When orthorhombic TmRuGe (space group Pnma) is calculated with PBEsol, harmonic, the vibrational entropy at 298 K by PBEsol is 108.9 J/(mol K), the lowest phonon among the waves that double the cell (negative if imaginary) by PBEsol is 50 cm⁻¹, the highest phonon at Γ without the LO shift by PBEsol is 241 cm⁻¹, the mean phonon frequency by PBEsol is 147 cm⁻¹, the zero-point energy by PBEsol is 27.3 meV per atom and the ratio of the lowest phonon gap's upper edge to its lower (1 if there is no gap) by PBEsol is 1.1. When orthorhombic Ba2PdRhN2 (space group Pmmm) is calculated with r2SCAN, harmonic, at constant volume, the harmonic heat capacity at 298 K by r2SCAN is 129.0 J/(mol K).